DFT results

| formula | symmetry | theory | result | measured |
|---|---|---|---|---|
| Ho5Zr3Ni16As12 | P-62m, No. 189 | DFT (r2SCAN) | density of electronic states at εF 0.49 per eV per atom | - |
| CaUO4 | R-3m | DFT (r2SCAN) | energy above the convex hull 0.0 meV/atom; cohesion energy 6.63 eV per atom; theoretical density 7.44 g/cm3; E_form (SOC) -3.513 eV per atom | density = 7.45 g/cm³, formation enthalpy = -2002.3 kJ/mol, or -3.4587 eV/atom (298.15 K, solution calorimetry) |
| SrMn(AsO4)2 | C2/m | GW (G0W0@r2SCAN) | calculated energy band gap 3.7 eV | - |
| Fe4Al2C | I41/amd, No. 141 | DFT (r2SCAN) | magnetic polarization J 0.29 T; P(EF) 22 % | - |